Simulation summary

compound	symmetry	method	remark	total spin moment per formula unit [μB]
DyCuOSe	No. 129	GGA-PBEsol	not the ground state	5.00
NaZn₂GaTe₄	No. 121	r2SCAN+rVV10	-	0.00
Eu₂H₂BrCl	No. 99	r²SCAN	-	14.00
MnFePd₃Ni₃	No. 115	r²SCAN	another spin order may be lower	10.21